Crystal & Space group & Method & Volume of the conventional unit cell [Å³] & Number of formula units Z \\
\hline
Ta$_3$Mo$_5$ & Im-3m & PET-OMat-S (machine-learned potential) & 265.4 & 2 \\